First-principles data

compound, symmetry, case, theory, remark, result
CrIn2ScO6, R3, at 600 kelvin, r²SCAN+U, -, size of cubic forces relative to harmonic forces in per cent for classical thermal motion 21; percentage contribution of four-phonon processes to the scattering of heat-carrying phonons 7; percentage contribution of tunneling to thermal conductivity 9
Zr3HfC4, Cmmm, -, r²SCAN+D3(BJ), -, cell volume per atom 12.8 Å^3/atom
GdCuIn, P-62m, -, r2SCAN, -, electric field gradient (EFG) Vzz at gadolinium nuclei 3.74 ×10²¹ V/m²; electric field gradient asymmetry η at the gadolinium nucleus 0.41; magnitude of the Gd quadrupole coupling constant 115 MHz; maximum gadolinium nuclear quadrupole resonance (NQR) frequency 59.0 MHz; electric field gradient (EFG) Vzz at indium nuclei 6.80 ×10²¹ V/m²; electric field gradient asymmetry η at the indium nucleus 0.21
SnTi2Se6, P-3m1, same cell size and shape as Hf2SnSe6, rVV10, without LO-TO splitting, highest optical phonon frequency at Γ 238 cm-1
Pb2Ge3C, Cm, at 6 GPa, LDA, -, electronic DOS in a window of about ±0.2 eV centered on the Fermi energy 0.119 states/eV per atom
SmSeO3Cl, Pnma, "F atom occupying an O lattice site (F_O), 4c (0.25, 0.25, 0.81)", HSE06, further charges may be stable; 4f levels left out, E(+/0) - E_VBM 2.73 eV; E_CBM - E(+/0) 3.31 eV; E(0/-) - E_VBM 3.59 eV; E_CBM - E(0/-) 2.45 eV
Zn4PdIr2, I4/mmm, -, r2SCAN, -, CIELAB lightness L* 78; colour parameter a* -1; color parameter b* 7; C* value in CIELAB color space 7
HfCa3Na2O6, C2/m, -, r2SCAN, -, calculated min. direct gap (incl. SOC) 4.79 eV
CaAs2O6, P-31m, "Cl on O's site, in the growth that favours it most", r²SCAN with HSE06 band edges, -, defect formation energy with EF halfway between the VBM and CBM 2.13 eV
YNpBr6, C2, -, r²SCAN+rVV10, -, convex hull distance ΔE_hull 47 meV per atom; cohesive energy Ec 4.26 eV atom⁻¹; crystal density 4.66 g/cm^3; formation energy E_f calculated with spin–orbit coupling (SOC) -1.962 eV atom⁻¹
Pt2Ge(10-10) (P-62m)/CsF(110) (Fm-3m) junction, -, -, r²SCAN+rVV10, -, shortest interfacial contact distance 1.91 angstrom; dipole potential step across the interface 2.52 eV
NiCrV6, Cmmm, -, r2SCAN, -, net spin moment 0.04 Bohr magnetons per atom